Simulation summary

## Ca6GaN5 [P6_3/mcm], N-on-Ga antisite defect, in the growth regime where the defect forms most readily
r2SCAN with HSE06 band edges results
remark: further charges may be stable
E_f(q = +1, E_F = E_VBM): 1.78 eV
E_f(q = 0, E_F = E_VBM): 3.39 eV

## SrHfPt [P4/nmm]
r2SCAN results
d_NN(Hf–Pt): 2.68 angstrom
d_NN(Sr–Pt): 3.41 angstrom

## vertical PbO/MoTe2 heterostructure of monolayers
r2SCAN+rVV10 with HSE06 band edges results
barrier height for electrons going from MoTe2 to PbO: 1.81 eV

## perovskite SmVO3
r2SCAN+U results
root mean square displacement (RMSD) of Sm along the crystallographic a axis at 298 K: 0.064 angstrom
√⟨u_b²⟩ of Sm at 298 K: 0.066 angstrom
rms displacement of Sm along c at 298 K: 0.069 angstrom
root mean square displacement (RMSD) of V along the crystallographic a axis at 298 K: 0.056 angstrom
√⟨u_b²⟩ of V at 298 K: 0.056 angstrom
rms displacement of V along c at 298 K: 0.057 angstrom

## Y3Ag2Ga4 [C2/m]
r2SCAN results
spectral reflectance R(λ) at 450 nm: 46 %
spectral reflectance R(λ) at 550 nm: 51 %
spectral reflectance R(λ) at 633 nm: 55 %
spectral reflectance R(λ) at 650 nm: 56 %

## Y5Zn2Sn [I4/mcm]
r2SCAN results
occupation n_5p per Sn atom: 3.3
tin 5p band centre (filled states only, Fermi level at zero): -2.01 eV

## K4GeSe4 [P-43n], Se-on-Ge antisite defect, crystallographic site 2a located at 0, 0, 0
HSE06 results
(+/0) defect level above the top of the valence band: 0.89 eV
(+/0) defect level below the bottom of the conduction band: 2.34 eV
(0/-) defect level above the top of the valence band: 2.40 eV
(0/-) defect level below the bottom of the conduction band: 0.83 eV
(-/2-) defect level above the top of the valence band: 2.63 eV
(-/2-) defect level below the bottom of the conduction band: 0.61 eV

## CaLaCu [I4mm]
r2SCAN+rVV10 results
optical absorption per unit volume of a small spherical particle in water between 400 and 700 nm: 29 μm²/μm³
optical absorption per unit volume of a small spherical particle in water between 700 and 1350 nm: 5.8 μm²/μm³

## Sr2YGaS5 [Cmc2_1], at T = 300 K
r2SCAN results
κ_lat (a axis): 4.3 W/(m K)
phonon thermal conductivity along b: 1.3 W/(m K)
lattice thermal conductivity along the c axis: 1.7 W/(m K)

## RbNbWO6 [Imma]
r2SCAN results
electron DOS effective mass: 1.0 m₀
effective density of states in the conduction band at 300 K: 2.6e+19 per cm³
ΔE to next CB: 0.04 eV
effective mass of a hole (m*_h): 2.2 m₀
valence band DOS mass: 5.5 m₀
N_v at 300 K: 3.2e+20 per cm³

## 1T-platinum diselenide [P-3m1]
HSE06 with spin–orbit coupling results
intrinsic electrical conductivity in the a direction divided by the relaxation time at 300 K: 1.5 ×10¹⁸ per Ω m s
intrinsic electrical conductivity in the a direction divided by the relaxation time at 600 K: 4.5 ×10¹⁸ per Ω m s
intrinsic electrical conductivity in the a direction divided by the relaxation time at 900 K: 9.6 ×10¹⁸ per Ω m s
intrinsic σ/τ along c at 300 K: 2.3 ×10¹⁸ per Ω m s
intrinsic σ/τ along c at 600 K: 6.3 ×10¹⁸ per Ω m s
intrinsic σ/τ along c at 900 K: 13 ×10¹⁸ per Ω m s

## MgCd2PuO6 [R3]
r2SCAN+U results
magnetic moment per atom: 0.20 μB per atom